First-principles data

Task: estimate the r2SCAN+U result for Sr2SnVO6 [P21/c].
Answer: average vanadium spin moment with its induced spin polarisation included 1 Bohr magnetons

Q: What does r2SCAN+rVV10 give for Sr4LaY3Te8 [R-3m]?
A: The bare Drude plasma energy is 3.70 eV, the minimum Drude plasma frequency over polarization directions is 3.09 eV, the lowest plasmon energy is 1.59 eV, the photon-energy span of the clear window above the plasmon is 0.00 eV, the fraction of incident sunlight absorbed by an opaque specimen is 65 % and the T_vis of a 10 nm film is 83 %.

Task: estimate the DFT-PBEsol result for Ba3Al2Zn [P4/mmm].
Answer: c-axis resistivity scaling figure of merit (ρ0λ) 22.18 10⁻¹⁶ Ω m²

Q: What does DFT (r2SCAN) give for the (101) surface of LuNi2Si2 [I4/mmm] (no spin)?
A: The electron work function is 3.60 eV.

Task: estimate the DFT (r2SCAN) result for Mg3TeO6 [R3].
Answer: low-frequency dielectric constant 9.0

Task: estimate the hybrid DFT (HSE06) result for NpB6O12 [C2/c].
Answer: calculated smallest direct gap 3.68 eV and calculated energy gap including spin-orbit interaction 3.28 eV

Q: What does r2SCAN+U give for CuNiV4O12 [C2]?
A: The density of states effective mass for electrons is 4.5 mₑ, the effective density of states for electrons at room temperature is 2.4e+20 per cm³, the gap to the next-higher conduction band in the same spin channel is 1.15 eV, the energy offset to the CBM of the other spin channel is 1.20 eV, the valence-band hole effective mass is 30 mₑ and the density of states effective mass of holes is 8.5 mₑ.

Task: estimate the DFT (r2SCAN) result for LaAuO2 [P63/mmc].
Answer: average volume per atom 19.4 Å³/atom

Q: What does DFT (r2SCAN) give for Ti3CS [P63mc]?
A: The mass per unit volume is 4.55 g/cc, the energy relative to the most stable decomposition products is 97 meV atom⁻¹, the cohesive energy is 6.00 eV per atom and the electronic DOS g(EF) is 0.57 per eV per atom.

Task: estimate the DFT (r2SCAN) result for Sc2Ni [Fd-3m].
Answer: interband imaginary permittivity ε″ at 0.5 eV 58, interband imaginary permittivity ε″ at 0.75 eV 47, interband imaginary permittivity ε″ at 1 eV 37, interband imaginary permittivity ε″ at 1.25 eV 24, interband imaginary permittivity ε″ at 1.5 eV 22 and interband imaginary permittivity ε″ at 2 eV 20

Task: estimate the DFT (r2SCAN) result for Y6CuS5 [C2/m].
Answer: optical absorption per unit volume of a small spherical particle in water between 400 and 700 nm 38 μm²/μm³ and optical absorption per unit volume of a small spherical particle in water between 700 and 1350 nm 6.5 μm²/μm³

Q: What does r2SCAN+rVV10 give for Si2CN4 (100) on Pt (111) (remark: this method missed its lab check)?
A: The out-of-plane static dielectric constant of the film is 5.12.

Task: estimate the r2SCAN+rVV10 with HSE06 band edges result for interstitial H in RbNaS [P4/nmm].
Answer: zero-phonon line energy E_ZPL for capture of a hole by the defect with charge 0 2.00 eV, E_rel (h⁺ capture at q = 0) 1.54 eV, mean phonon energy Eph for capture of a hole by the 0 charge state 143 meV and ΔEb (classical, nonradiative hole capture, q = 0) 0.03 eV

Q: What does DFT (r2SCAN) give for Mn4NiCu4 [I4/mmm]?
A: The max. atomic moment is 3.76 Bohr magnetons, the saturation magnetization is 0.00 T, the spin polarization ratio at the Fermi energy (absolute value) is 0.00 % and the energy advantage of parallel spin alignment over the best alternative arrangement is -94.7 meV per magnetic atom.

Q: What does DFT (r2SCAN) give for Sc4C2F [R-3m]?
A: The electronic density of states at the Fermi level N(EF) is 0.49 per eV per atom.

Q: What does r2SCAN with HSE06 band edges give for interstitial O in Li4UO5 [I4/m]?
A: The zero-phonon line energy E_ZPL for capture of a hole by the defect with charge -2 is 2.84 eV, the E_rel (h⁺ capture at q = -2) is 1.55 eV, the mean phonon energy Eph for capture of a hole by the -2 charge state is 43 meV, the S (Huang–Rhys, lower bound) for h⁺ capture at q = -2 is 36.3, the ΔEb (classical, nonradiative hole capture, q = -2) is 0.27 eV and the free-to-bound emission peak (radiative hole capture, initial q = -2) is 1.30 eV.

Q: What does r2SCAN + spin-orbit coupling give for hole carriers in AlZrSbO6 [P42nm]?
A: The thermopower S with 1e+18 carriers/cm³ at 600 K is 655 μV/K, the thermopower S with 1e+19 carriers/cm³ at 600 K is 458 μV/K, the thermopower S with 1e+20 carriers/cm³ at 600 K is 263 μV/K and the thermopower S with 1e+21 carriers/cm³ at 600 K is 97 μV/K.

Q: What does DFT (r2SCAN) give for YCo2Ga [R-3m]?
A: The ρλ along the worst axis is 21.8 ×10⁻¹⁶ Ω m² and the current spin polarisation P is 47 %.

Q: What does DFT (r2SCAN) give for V6Mo5Ir [Immm]?
A: The bulk modulus K is 250 GPa.

Task: estimate the r2SCAN with HSE06 band edges result for SiGe (001) covered by VNi3 (remark: this method failed its lab check).
Answer: n-type SBH 0.64 eV and p-type SBH 0.39 eV

Q: What does DFT (r2SCAN) give for Zn2GeF8 [C2/m]?
A: The clamped-ion dielectric permittivity ε(∞) is 2.34, the vibrational part of the static dielectric constant is 7.04, the index of refraction is 1.53, the double refraction is 0.015, the sub-bandgap reflectance is 0.044 and the electronic contribution to the polarizability is 9.22 Å³ per formula unit.

Task: estimate the DFT (r2SCAN) result for the Hf–Zr antisite pair in HfZr3O8 [P1] (charge: 0).
Answer: ΔE for site exchange of a nearby atom pair 0.00 eV

Task: estimate the DFT (r2SCAN) result for Ti5Se4 [I4/m].
Answer: bulk modulus K 60 GPa

Task: estimate the PET-OMat-S (machine-learned potential) result for Ag5Se2Cl [C2/m] ((001)-plane biaxial strain: +0.8%).
Answer: average volume per atom 22.2 Å³/atom